Calculated properties

Within r²SCAN, MnB₄ (No. 58) is found to have a vibrational contribution to the entropy at 50 K of 0.5 J/(mol K), a vibrational contribution to the entropy at 100 K of 3.0 J/(mol K), a vibrational contribution to the entropy at 200 K of 19.5 J/(mol K), a vibrational contribution to the entropy at 298 K of 41.5 J/(mol K), a vibrational contribution to the entropy at 600 K of 103.5 J/(mol K) and a vibrational contribution to the entropy at 1000 K of 161.0 J/(mol K). NiZrGeAs (No. 129) (under an applied pressure of 8 GPa) was studied in PBEsol+DMFT, where its electronic heat capacity coefficient equals 7.944 mJ/(mol K²). Within r²SCAN, Sc4ZnGaAl2 (R-3m) is found to have an energy above hull (E_hull) of 26 meV atom⁻¹, an atomisation energy per atom of 3.95 eV/atom, a Fermi-level density of states of 0.42 per eV per atom, a Sommerfeld parameter γ from the bare DOS at EF of 8.00 mJ/(mol K²) and a ρ_calc of 4.05 g cm⁻³. K₄Np₃HfS₈ (No. 166) was studied in r2SCAN+rVV10, where its energy above hull (E_hull) equals 24 meV atom⁻¹, its atomisation energy per atom equals 4.97 eV/atom, its Fermi-level density of states equals 0.17 per eV per atom, its Sommerfeld parameter γ from the bare DOS at EF equals 6.2 mJ/(mol K²), its ρ_calc equals 5.29 g cm⁻³ and its formation energy with SOC equals -1.830 eV/atom. Within r²SCAN, Zr₆GaSb₂ (No. 189) is found to have an energy above hull (E_hull) of 0.0 meV atom⁻¹, an atomisation energy per atom of 5.41 eV/atom, a Fermi-level density of states of 0.30 per eV per atom, a Sommerfeld parameter γ from the bare DOS at EF of 6.30 mJ/(mol K²), a ρ_calc of 7.21 g cm⁻³ and a formation energy with SOC of -0.737 eV/atom. PtCo₃Si₄ (No. 146) was studied in PBEsol+DMFT, where its electronic heat capacity coefficient equals 10.904 mJ/(mol K²). Within r2SCAN+rVV10, amorphous Si₀.₆₅N₀.₃₅ (2.403 g/cm3) (remark: a learned potential made the glass) is found to have a S_vib(300 K) of 1.76 k_B per atom and a zero point energy EZP of 85.9 meV atom⁻¹. Within r2SCAN+rVV10, Ba4Se3S (R-3m) is found to have a Cv (T = 50 K) of 100.8 J/(mol K), a Cv (T = 100 K) of 162.4 J/(mol K), a Cv (T = 200 K) of 188.8 J/(mol K), a Cv (T = 298 K) of 194.4 J/(mol K), a Cv (T = 600 K) of 198.4 J/(mol K) and a Cv (T = 1000 K) of 199.2 J/(mol K). Pd₃Cu₇ (No. 12) was studied in r²SCAN, where its energy above hull (E_hull) equals 4 meV atom⁻¹, its atomisation energy per atom equals 4.06 eV/atom, its Fermi-level density of states equals 0.30 per eV per atom, its Sommerfeld parameter γ from the bare DOS at EF equals 7.1 mJ/(mol K²) and its ρ_calc equals 10.09 g cm⁻³. SrNiCuGa (No. 160) was studied in PBEsol+DMFT, where its electronic heat capacity coefficient equals 5.572 mJ/(mol K²). Within PET-OMAD-S (machine-learned potential), Mg₂AlB₆ (No. 166) is found to have a directionally averaged linear coefficient of thermal expansion (CTE) at 300 K of 7.029 ×10⁻⁶ K⁻¹, an average Grüneisen parameter at 300 K of 1.116, a Cp(300 K) of 143.37 J/(mol K) and a S at 298.15 K of 101.61 J/(mol K). Al₂GeS (No. 122) (element: Al) was studied in r2SCAN+rVV10, harmonic, where its band-edge frequency ratio f_upper/f_lower of the first phononic bandgap calculated with r2SCAN (1 if no gap exists) equals 1.12, its zero-point energy (r2SCAN) equals 46.0 meV atom⁻¹, its vibrational contribution to the entropy at 298 K using the r²SCAN functional equals 103.2 J/(mol K), its mean vibration frequency of aluminum atoms with the r²SCAN meta-GGA equals 283 cm^-1, its Al-sublattice mean force constant at the r2SCAN level equals 147 N/m and its 1D u_rms(Al) at 0 K (r2SCAN) equals 0.0545 angstrom.